When RbBaPaS₄ (I4mm) is calculated with HSE, the calculated band gap is 2.10 eV.
We ran r²SCAN on Sr₂CaPt₇B₂ (R3̄m) and found that its calculated band gap is 0.00 eV.
When CsKBe2Br6 (Cm) is calculated with mBEEF, the calculated band gap is 5.25 eV.
We ran HSE on (SOF₃)(AsF₆) (Pnma) and found that its calculated band gap is 7.33 eV.
When Ca₂MgS₃ (P3̄m1) is calculated with HSE, the calculated band gap is 3.57 eV.
We ran LDA+U on NiTa₂O₆ (Cmmm) (remark: not the ground state) and found that its calculated band gap is 1.69 eV.
We ran HSE on Ca₂LaBiO₆ (C2/m) and found that its calculated band gap is 3.07 eV.
We ran HSE on CaCrO(AsO₄) (P2₁2₁2₁) and found that its calculated band gap is 3.64 eV.
When Mg2ZnO3 (I4/mmm) is calculated with GGA-PBEsol, the calculated band gap is 2.37 eV.
When Ti10Zn8AlGa (I4/mmm) is calculated with GGA-PBEsol, the calculated band gap is 0.00 eV.
We ran r²SCAN on Y8O11 (P212121) (no spin) and found that its calculated band gap is 1.12 eV.
We ran r²SCAN on Au₃SnP₇ (P2₁/m) and found that its calculated band gap is 0.12 eV.
When KZrF5 (Immm) (-1.5% biaxial strain in the (001) plane, other dimensions held) is calculated with GGA-PBEsol, the calculated band gap is 6.14 eV.
When KBi₂NbSe₆ (C2/m) is calculated with HSE, the calculated band gap is 0.63 eV.
We ran HSEsol on Ti₃MnFe₂ (P4/mmm) (at 8 GPa) and found that its calculated band gap is 0.00 eV.
When C₁₃H₁₁CuN₃O₆ (P1̄) is calculated with HSE, the calculated band gap is 3.65 eV.
When C26H30N2NiO4P2S4 (P-1) is calculated with HSE, the calculated band gap is 3.45 eV.
We ran HSE on Cs2ZrI6 (Fm-3m) and found that its calculated band gap is 2.61 eV.
We ran r2SCAN+rVV10 on Cs₂SeBr₂Cl₄ (I4/mmm) and found that its calculated band gap is 2.23 eV.
When Ta2PtS6 (C2/m) is calculated with HSE, the calculated band gap is 0.00 eV.
When ordered Ga₀.₈₇₅Al₀.₁₂₅P (F4̄3m) is calculated with GW (G0W0@r2SCAN), the calculated band gap is 2.41 eV.
When Y4GaN5 (Pmn21) is calculated with r²SCAN, the calculated band gap is 0.56 eV.
We ran r2SCAN+rVV10 on CuZnCl₃ (C2/m) and found that its calculated band gap is 1.86 eV.
We ran r2SCAN+U on Zn₂FeRh₃O₈ (R3̄m) and found that its calculated band gap is 1.35 eV.
When CsBePaS₄ (P2₁/m) is calculated with HSE, the calculated band gap is 2.03 eV.
When Ba₂BiSbS₅ (Cmc2₁) is calculated with r2SCAN+rVV10, the calculated band gap is 0.36 eV.
When Ta₂MoC₂Si (I4mm) is calculated with HSE, the calculated band gap is 0.00 eV.
When NiSnSb₂S₆ (P1̄) is calculated with r2SCAN+rVV10, the calculated band gap is 0.93 eV.
When Cd5SSe3Te (R3m) (+2.4% uniaxial strain along [11-20], other dimensions held) is calculated with r²SCAN, the calculated band gap is 0.34 eV.
We ran r²SCAN on FeRh₃Ga₂ (P4/mmm) and found that its calculated band gap is 0.00 eV.
When CaAgGa4 (Cmcm) is calculated with r²SCAN, the calculated band gap is 0.00 eV.
We ran HSE on Au4SnSiBi4 (Pm) (+1.5% biaxial strain in the (001) plane) and found that its calculated band gap is 0.00 eV.